Calculated properties

Formula; Symmetry; System; Method; Remark; Result
KZnAuSe2; Cmme, No. 67; -; r²SCAN+rVV10; -; "average QTAIM atomic volume of K 23.3 Å^3; average QTAIM atomic volume of Zn 13.8 Å^3; average QTAIM atomic volume of Au 26.9 Å^3; average QTAIM atomic volume of Se 33.0 Å^3"
Mn3Fe2Ge3; P63/mcm, No. 193; -; DFT-r2SCAN; -; net magnetic moment μ 1.8 Bohr magnetons per atom
chalcopyrite zinc silicon diarsenide; -; pressure: 6 GPa; PET-MAD-S 1.6 (machine-learned potential); -; mean atomic volume 20 Å³ per atom
TlSnAsF6; P3, No. 143; -; r²SCAN+rVV10 shifted to the HSE06 gap; -; "energy at which direct absorption first reaches 1 per micrometre 4.39 eV; theoretical absorption onset relative to the band gap 0.07 eV; energy at which direct absorption first reaches 10 per micrometre 5.44 eV; direct absorption coefficient at 589 nm 0.00 per μm; ideal solar cell efficiency η (thickness L = 0.5 μm, direct absorption) 0.0 %"
Cu7Ag; P4/mmm, No. 123; -; DFT-r2SCAN; -; ρ × λ (worst axis) 8.03 ×10⁻¹⁶ Ω m²
RaNiIO6; P312, No. 149; -; DFT-r2SCAN; -; "Vzz(Ra) -43.2 ×10²¹ V/m²; η of the EFG at Ra 0.08; Vzz(Ni) -8.02 ×10²¹ V/m²; η of the EFG at Ni 0.19; Ni NQCC (absolute value) 31.4 MHz; maximum nickel nuclear quadrupole resonance (NQR) frequency 15.8 MHz"
RbYTe2; P63/mmc; -; r²SCAN with spin–orbit coupling; -; thermopower of the undoped material at 900 K assuming DOS-proportional scattering 302 uV/K
ScNb5C6 (10-1); C2/m, No. 12; -; DFT-r2SCAN; -; specific surface energy 1.6 J/m²
Bi7Ta3O18; P1, No. 1; hole carriers; r²SCAN with spin–orbit coupling; The holes are so heavy that they may hop rather than move in bands, which the calculation assumes; "S (600 K, doping 1e+18 cm⁻³) 697 uV/K; S (600 K, doping 1e+19 cm⁻³) 498 uV/K; S (600 K, doping 1e+20 cm⁻³) 299 uV/K; S (600 K, doping 1e+21 cm⁻³) 90 uV/K"
LiTlOs2O8; C2/m, No. 12; 189Os Mössbauer parameters; DFT-r2SCAN; -; Os isomer shift relative to a ¹⁸⁹Ir source -2.67 mm/s
K2WBr2Cl4; I4/m, No. 87; -; r²SCAN+U+rVV10; -; "hydrostatic pressure coefficient of the energy gap -50.7 meV/GPa; theoretical volume deformation potential of the band gap aV 0.91 eV; theoretical volume deformation potential of the minimum direct band gap 0.91 eV; d ln μ/d ln V of the magnetic moment μ 0.06; bulk modulus 18.0 GPa"
CaNi2PaO6; P21, No. 4; -; r²SCAN+U; -; "spin splitting between the valence band edges 0.12 eV; energy of the other spin channel's band edge above the conduction band minimum 1.33 eV"
Y3PtGe2; Pnma; -; DFT-r2SCAN; -; theoretical band gap in the presence of spin-orbit coupling 0.00 eV
CsScW2O8; P-3m1, No. 164; V(W)^{0}; DFT-r2SCAN; -; change in total cell magnetization due to one vacancy 0.00 μ_B
defect chalcopyrite zinc gallium telluride; -; hole carriers; HSE06 with spin–orbit coupling; -; "S (300 K, doping 1e+18 cm⁻³) 433 uV/K; S (300 K, doping 1e+19 cm⁻³) 252 uV/K; S (300 K, doping 1e+20 cm⁻³) 108 uV/K; S (300 K, doping 1e+21 cm⁻³) 32 uV/K"
Ca2PdO4; Cmmm, No. 65; -; DFT (LDA); -; E_form -2.3 eV atom⁻¹
Ca(NH2)2; P21/c; holes; HSE06 with spin–orbit coupling; -; "S (600 K, doping 1e+18 cm⁻³) 782 uV/K; S (600 K, doping 1e+19 cm⁻³) 584 uV/K; S (600 K, doping 1e+20 cm⁻³) 387 uV/K; S (600 K, doping 1e+21 cm⁻³) 197 uV/K"
W4SeS3Te4; Cm, No. 8; -; DFT (LDA); doubtful: it includes the strain energy of another functional's geometry; E_form -0.5 eV atom⁻¹
h-BN; P63/mmc; neutral N vacancy, N-rich; r²SCAN+rVV10; -; formation enthalpy 8.3 eV
1T-iridium ditelluride; -; -; DFT-r2SCAN; -; "second-largest principal plasma energy ħω_p as a fraction of the largest 1; solar-weighted absorptance of a planar surface 46 %; daylight transmittance at a film thickness of 10 nm 28 %; plasmonic quality factor −ε1/ε2 at 633 nm 0.00; reflectance at 633 nm 44 %; reflectance contrast between polarisations at 633 nm 5 points"
SrLaAg2Bi2; P-3m1; -; DFT-HSE06; -; "stiffness matrix element C33 47.25 GPa; stiffness matrix element C44 25.04 GPa; Hill-averaged Poisson ratio 0.276; polycrystalline longitudinal elastic wave velocity vl 3.076 km s⁻¹; transverse sound velocity vt of the polycrystalline aggregate 1.712 km s⁻¹; Debye temperature from elastic wave velocities 183.8 K"
HfZrNi6; P63/mmc, No. 194; -; DFT-r2SCAN; -; "interband ε2 at 0.5 eV 11; interband ε2 at 0.75 eV 19; interband ε2 at 1 eV 22; interband ε2 at 1.25 eV 28; interband ε2 at 1.5 eV 32; interband ε2 at 2 eV 38"
Ag2Ga2SSe3; R3m; on the lattice of In2Ga2SSe3; DFT (LDA); -; density of electronic states g(E) within roughly 0.2 eV on either side of the Fermi level 0.678 states/eV per atom
rhombohedral Sb2Te2Se(0001) with a hexagonal V2AlC(0001) overlayer; -; -; r²SCAN+rVV10; -; "shortest interfacial contact distance 2.58 Å; interface dipole 0.829 eV"